Crystal; Symmetry; Case; Functional; Remark; Result; observed
vanadium dioxide fluoride (VO2F); Cc; -; DFT-r2SCAN; signs depend on the cell's orientation; "piezoelectric constant e11 1.55 C/m2; piezoelectric constant e12 -1.88 C/m2; piezoelectric constant e13 -1.70 C/m2; piezoelectric constant e15 1.56 C/m2; piezoelectric constant e24 0.79 C/m2; piezoelectric constant e26 -0.10 C/m2"; -
Ba3Pd2Au2Ge4; Immm; -; DFT-r2SCAN; -; "unscreened plasma energy of the conduction electrons 2.90 eV; smallest principal value of unscreened ħω_p 2.11 eV; lowest plasmon energy 11.50 eV; plasmonic figure of merit −ε′/ε″ at 633 nm 0.46; solar-weighted absorptance of an optically thick sample 50 %; light transmittance τv of a 10 nm layer 47 %"; -
YBi2InO6; P2_1/c; at 600 kelvin; DFT-r2SCAN; -; "phononic part of the thermal conductivity for heat flow along the crystallographic a axis 2.0 W/m·K; b-direction phonon thermal conductivity kph 1.8 W/m·K; phonon thermal conductivity parallel to c 2.0 W/m·K"; -
TiIBr; Pmn21; -; r2SCAN+U+rVV10; -; "electron effective mass me* along the b direction 3.3 m_e; effective mass of electrons along the crystallographic a axis 4.8 m_e"; -
Sc4CBiSb; Cmcm; -; DFT-r2SCAN; -; mean atomic volume 21.4 Å3/atom; -
Ti4CN3; R-3m; -; DFT-r2SCAN; -; "ωp,mid/ωp,max (principal values) 1; planar-surface αs 36 %; visible light transmission (VLT) at 10 nm film thickness 61 %; plasmonic figure of merit −ε′/ε″ at 633 nm 0.65; optical reflectivity at a wavelength of 633 nm 46 %; polarised reflectance contrast ΔR at 633 nm 3 points"; -
Ho6Co2Al; Immm; -; DFT-r2SCAN; -; E_f -0.22 eV atom⁻¹; -
Ba3Cu2RuO9; P-3m1; at 300 K; DFT-r2SCAN; "metallic, and in good metals electrons carry most of the heat; the lattice part leaves out scattering by electrons, so may be too high"; "phononic part of the thermal conductivity for heat flow along the crystallographic a axis 2.1 W/m·K; b-direction phonon thermal conductivity kph 2.1 W/m·K; phonon thermal conductivity parallel to c 2.0 W/m·K"; -
In7GaO12; C2/c; Ga vacancy; r2SCAN with HSE06 band edges; -; "trap level Et − Ev (+1/+2) 0.80 eV; trap depth Ec − Et (+1/+2) 1.86 eV"; -
Pt3Bi2Se2; I213; electrons; HSE06+SOC; -; "thermoelectric power at 300 K and a carrier density of 1e+18 cm⁻³ -7 μV K⁻¹; thermoelectric power at 300 K and a carrier density of 1e+19 cm⁻³ -7 μV K⁻¹; thermoelectric power at 300 K and a carrier density of 1e+20 cm⁻³ -6 μV K⁻¹; thermoelectric power at 300 K and a carrier density of 1e+21 cm⁻³ -3 μV K⁻¹"; -
AgClF2; P-1; -; r2SCAN+rVV10; -; "density-of-states mass of conduction electrons 7.3 m_e; effective conduction band density of states (300 K) 5e+20 cm^-3; spacing of the two lowest conduction bands in the spin channel of the CBM 2.40 eV; effective mass (holes) 9.8 m_e; hole density-of-states effective mass 15 m_e; effective density of states at the valence band edge at 300 K 1.5e+21 cm^-3"; -
amorphous Ta50Ti22Ge20Nb8 oxide; -; -; r2SCAN+rVV10; "a learned potential made the glass; this method failed its lab check; its conductivities tend to be low"; "thermal conductivity (Allen-Feldman, 100 K) 0.353 W/m·K; thermal conductivity (Allen-Feldman, 150 K) 0.473 W/m·K; thermal conductivity (Allen-Feldman, 200 K) 0.559 W/m·K; thermal conductivity (Allen-Feldman, 250 K) 0.622 W/m·K; thermal conductivity (Allen-Feldman, 400 K) 0.733 W/m·K; thermal conductivity (Allen-Feldman, 500 K) 0.770 W/m·K"; -
ordered Ga0.5Al0.5; P-1; -; DFT-r2SCAN; -; "Al quadrupolar coupling magnitude 1.34 MHz; highest ν_NQR(Al) 0.400 MHz"; -
D8₈ Mn5Si3; -; -; HSEsol; -; E_f -0.21 eV atom⁻¹; formation enthalpy -48 kcal/mol (D88, 298 K)
NbRu2Pt; P4/mmm; -; DFT-r2SCAN; -; "ε″ (interband, 3 eV) 31; ε″ (interband, 5 eV) 9.1"; -
Th4Os3; I-43d; -; DFT-r2SCAN; -; bulk modulus B0 108 GPa; -
Sc3IrO6; R-3; Ag interstitial (Ag_i); r2SCAN, against HSE06's band edges; -; "donor ionization energy 2.50 eV; acceptor ionisation energy (EA − EV) 1.38 eV; deepest defect energy level (above the VBM or below the CBM, whichever is closer) 1.48 eV"; -
Ti2Nb6Mo; P-1; -; DFT-r2SCAN; -; bulk modulus B0 165 GPa; -
Y2RuIrIn; Imm2; -; DFT-r2SCAN; -; "indium electric field gradient (Vzz) 21.9 ×10²¹ V/m²; electric field gradient asymmetry η at the indium nucleus 0.64; In quadrupolar coupling magnitude 408 MHz; highest ν_NQR(In) 65.8 MHz"; -
ordered Mg0.4Zn0.6Se0.2S0.8; I-4m2; Al substituting for Mg (Al_Mg), under the most favorable growth conditions for the defect; r2SCAN with HSE06 band edges; -; "formation energy (charge +1, Fermi level at VBM) -2.20 eV; formation energy (charge 0, Fermi level at VBM) 1.28 eV; formation energy (charge -1, Fermi level at VBM) 5.18 eV"; -
Sc2BiSe; P-6m2; -; DFT-r2SCAN; -; computed bandgap 0.00 eV; -
Rh8SnSb2; Immm; -; DFT-r2SCAN; -; D(EF) with spin-orbit interaction 0.55 per eV per atom; -
W3P; I-42m; -; DFT-r2SCAN; -; "modulus of rigidity 115 GPa; Young's modulus (Y) 307 GPa"; -
KVO2(SO4); P2_12_12_1; -; r2SCAN+U; -; "mass per unit volume 2.89 g cm⁻³; formation energy ΔEcp relative to the most competing phases -4 meV per atom"; -
coesite (silicon(IV) oxide); C2/c; vacancy on the O sublattice (V_O), 8f (0.23, 0.35, 0.67), growth conditions giving the lowest defect formation energy; r2SCAN with HSE06 band edges; further charges may be stable; "formation energy (charge +2, Fermi level at VBM) -5.27 eV; formation energy (charge 0, Fermi level at VBM) 1.29 eV"; -
TiTaSi2; Immm; -; rev-vdW-DF2; -; mean atomic volume 15.3 Å3/atom; -
PtHfMoS6; P3m1; -; DFT (LDA); -; DOS within ~0.2 eV of EF 0.189 states/eV per atom; -
BaB2S4; Cc; -; DFT-r2SCAN; -; bulk modulus B0 32 GPa; -
Zr3IrPd; Cmcm; -; DFT-r2SCAN; -; electronic DOS at the Fermi energy 0.89 per eV per atom; -
La6AuIn; I4/mmm; -; DFT-r2SCAN; -; "color coordinate L* 87; a* coordinate in CIELAB color space -2; b* value 3; CIELAB chroma 4"; -
CuTiF6; Fm-3m; -; SevenNet-0 (machine-learned potential); -; lowest optical phonon frequency at Γ (imaginary shown as negative) -40.86 cm⁻¹; -
gallium monoarsenide (GaAs); -; Mg substituting for Ga neighboring a vacancy on the Ga sublattice (Mg_Ga–V_Ga); DFT-HSE06; "Mg_Ga–v_Ga can rearrange into a lower defect; v_Ga can rearrange into a lower defect"; "binding energy for Mg_Ga (q = -1) + V_Ga (q = -1) -> (Mg_Ga–V_Ga) (q = -2) (positive if bound) 0.12 eV; binding energy for Mg_Ga (q = -1) + V_Ga (q = -2) -> (Mg_Ga–V_Ga) (q = -3) (positive if bound) -0.27 eV; binding energy for Mg_Ga (q = -1) + V_Ga (q = -3) -> (Mg_Ga–V_Ga) (q = -4) (positive if bound) -0.78 eV"; -